Calculated properties

r2SCAN+rVV10 gives Li3(NH3)12AsSe4 [I-43m] a hydrostatic pressure coefficient of the energy gap of 115 meV/GPa, a theoretical bandgap volume deformation potential α<sub>V</sub> of -1.75 eV, a theoretical rate of change of the minimum vertical gap with the natural logarithm of volume of -1.71 eV and a K of 15.3 GPa.
r²SCAN predicts that SrGa2GeO6 [C2/c] has a hydrostatic pressure coefficient of the energy gap of 15.4 meV/GPa, a theoretical bandgap volume deformation potential α<sub>V</sub> of -0.99 eV, a theoretical rate of change of the minimum vertical gap with the natural logarithm of volume of -0.64 eV and a K of 63.9 GPa.
r²SCAN gives ZnO [P63mc] a hydrostatic pressure coefficient of the energy gap of 9.6 meV/GPa, a theoretical bandgap volume deformation potential α<sub>V</sub> of -1.45 eV, a theoretical rate of change of the minimum vertical gap with the natural logarithm of volume of -1.45 eV and a K of 150 GPa. Measurements on ZnO (wurtzite, P63mc) find a pressure slope of the gap of 24.7 meV/GPa (6 K, A valence band) and a bulk modulus of 144 GPa (single crystal, average computed from measured stiffnesses).
r2SCAN+U gives MgCr3O9 [Cc] a hydrostatic pressure coefficient of the energy gap of -7.2 meV/GPa, a theoretical bandgap volume deformation potential α<sub>V</sub> of 0.16 eV, a theoretical rate of change of the minimum vertical gap with the natural logarithm of volume of 0.17 eV, a log-log slope of magnetic moment versus volume of -0.17 and a K of 22.8 GPa.